r2SCAN+rVV10 run on Rb2CdP2S6 in P2_1/c finished: n(Rb 4p) per atom summed over filled states = 6.0, centre of gravity of the occupied Rb 4p states with respect to the top of the valence band = -9.96 eV, n(Cd 4d) per atom summed over filled states = 10, centre of gravity of the occupied Cd 4d states with respect to the top of the valence band = -7.59 eV, n(P 3p) per atom summed over filled states = 2.9, n(S 3p) per atom summed over filled states = 4.8